r²SCAN shifted to the HSE06 gap run on monoclinic RbNa3Cu2P2 (space group Pm) finished: refractive index n at 18° from [100] (λ = 589 nm) = 2.74, n (λ = 589 nm, E at 34° to c) = 3.16, b-axis refractive index at 589 nm = 4.09
r²SCAN+rVV10 shifted to the HSE06 gap run on trigonal CsYSnCl6 (space group P312) finished: n_⊥c (λ = 589 nm) = 1.81, refractive index n_c at 589 nm = 1.76
r²SCAN shifted to the HSE06 gap run on orthorhombic TlAlTiO4 (space group Imm2) finished: refractive index at 589 nm for light polarized along a = 1.88, b-axis refractive index at 589 nm = 1.92, refractive index n_c at 589 nm = 1.93